Simulation summary

crystal & space group & method & result \\
\hline
Na2AgF4 & P21/c & r2SCAN & conventional cell volume 189.6 Å³; number of atoms in the cell 14; volume per atom 13.54 Å³ \\
NiIr3B3 & R-3 & r²SCAN+rVV10 & conventional cell volume (hexagonal axes) 456.1 Å³; number of atoms in the cell 42 \\
NaO$_{3}$ & Pcca & r²SCAN+rVV10 & conventional cell volume (16 atoms) 200.6 Å³ \\
Fe$_{7}$Al$_{12}$ & P$\bar{1}$ & r2SCAN & conventional cell volume (19 atoms) 257.4 Å³ \\
HgMg$_{2}$Se$_{2}$Te & P3m1 & HSE06 & conventional cell volume (6 atoms) 176.3 Å³; volume per atom 29.38 Å³ \\
Hf$_{2}$Ta$_{3}$NbN$_{6}$ & P$\bar{6}$m2 & r2SCAN & conventional cell volume 130.8 Å³; number of formula units Z 1 \\
Pd$_{3}$Te$_{2}$ & Cmcm & r2SCAN & conventional cell volume (Z = 4) 397.0 Å³ \\
Ga3Al3B2As8 & R3m & GFN1-xTB (tight binding) & conventional cell volume (hexagonal axes) 974.2 Å³; number of formula units Z 3; volume per atom 20.30 Å³ \\